r2SCAN meta-GGA run on monoclinic Sn₄PdIr₃ [No. 10] finished: width of the hyperbolic region = 0.00 eV, average interband dielectric loss factor ε″ over the 800–2500 nm band = 21